Calculated properties

| Compound | Symmetry | Theory | Energy relative to the I$\bar{4}$2m ordering [meV/atom] |
|---|---|---|---|
| Li3AgI4 | Amm2 | DFT (r2SCAN) | 0.265 |